InUI6 (R-3) | r2SCAN+U | electron density of states mass 2.9 m_e | effective density of conduction states at 300 K 1.2e+20 per cm³ | distance to the next conduction band of its spin 0.15 eV | hole mass 13 m_e | hole density of states mass 13 m_e | effective density of valence states at 300 K 1.2e+21 per cm³
CaGdLuO4 (Pnma, orthorhombic) | DFT-r2SCAN | volume 13.5 Å³/atom
MnNi5 (Cmmm, orthorhombic) | DFT-PBEsol | density of states within about 0.2 eV of the Fermi level 1.168 states/eV per atom | spin polarisation near the Fermi level -19.24 % | shear modulus (Hill average) 105.8 GPa | Young's modulus (Hill average) 271.5 GPa | largest spin moment on one atom 3.047 μB | Poisson's ratio (Hill average) 0.284
Mg4CoO5 (P-1, triclinic) | r2SCAN+U | energy above hull 2 meV/atom | density 4.18 g/cm³